Computed values

- Cl6CsNaSr2 (space group No. 146): vdW-DF2 volume of the conventional unit cell (hexagonal axes) 1026 Å³, number of atoms in the cell 30
- AgLiP2Sr2 (space group No. 187): PBEsol conventional cell volume 132.2 Å³, number of atoms in the cell 6